Computed values

Al0.9375Ga0.0625P0.25Sb0.75/Hg0.3125Zn0.3125Mg0.375Se, coherently strained to (110)-oriented InP; HSE06+SOC; ΔE_v (Al0.9375Ga0.0625P0.25Sb0.75 relative to Hg0.3125Zn0.3125Mg0.375Se) 1.118 eV; calculated E_g(Al0.9375Ga0.0625P0.25Sb0.75) 1.134 eV; calculated E_g(Hg0.3125Zn0.3125Mg0.375Se) 1.673 eV